Calculated properties

Q: What does r2SCAN+SOC give for the (001) surface of Rb (space group I4/mmm) (16.0 Å film) (remark: doubtful)?
A: The density of states within about 0.2 eV of the Fermi level is 1.008 states/eV per atom.

Task: estimate the OFR2 result for ScTe4 (space group P4/mcc) (remark: doubtful).
Answer: density of states within about 0.2 eV of the Fermi level 0.350 states/eV per atom

Task: estimate the N12 result for Ta7Al (space group Cmmm) (remark: doubtful: the average over energy may be far from the value at the Fermi level itself, and can even change the other way).
Answer: density of states within about 0.2 eV of the Fermi level 1.152 states/eV per atom

Q: What does HSE12s give for CaRuSn (space group P4/nmm)?
A: The density of states within about 0.2 eV of the Fermi level is 0.237 states/eV per atom.

Task: estimate the hybrid DFT (HSE06) result for MgY3Ga2 (space group P4/mmm).
Answer: density of states within about 0.2 eV of the Fermi level 0.484 states/eV per atom, shear modulus (Hill average) 38.98 GPa, Young's modulus (Hill average) 95.80 GPa, elastic constant C11 88.60 GPa, elastic constant C12 44.50 GPa and elastic constant C13 44.33 GPa

Task: estimate the PBEsol+D3(BJ) result for Hg2Be2S3Te (space group P4mm).
Answer: density of states within about 0.2 eV of the Fermi level 0.296 states/eV per atom

Task: estimate the WC result for HfCu (space group P4/nmm) (on the lattice of HfPd).
Answer: density of states within about 0.2 eV of the Fermi level 0.574 states/eV per atom and mean Fermi velocity 4.375 10⁵ m/s

Q: What does hybrid DFT (HSE06) give for Hf2RhGa (space group P4/mmm)?
A: The density of states within about 0.2 eV of the Fermi level is 0.646 states/eV per atom and the mean Fermi velocity is 4.791 10⁵ m/s.

Task: estimate the MS-B86bl result for Cs3O4F (space group I4/mmm).
Answer: density of states within about 0.2 eV of the Fermi level 1.945 states/eV per atom

Q: What does DFT (r2SCAN) give for MgLa2Co2 (space group Cmmm) (+2.4% uniaxial strain along [001], other dimensions held)?
A: The density of states within about 0.2 eV of the Fermi level is 0.725 states/eV per atom, the spin polarisation near the Fermi level is -21.81 % and the largest spin moment on one atom is 1.378 μB.

Task: estimate the WC result for YTiAl4 (space group F-43m) (on the lattice of YScAl4).
Answer: density of states within about 0.2 eV of the Fermi level 0.514 states/eV per atom

Q: What does DFT (PBEsol) give for Ti2Bi(100) surface (space group I4/mmm) (6.1 Å film)?
A: The density of states within about 0.2 eV of the Fermi level is 1.687 states/eV per atom.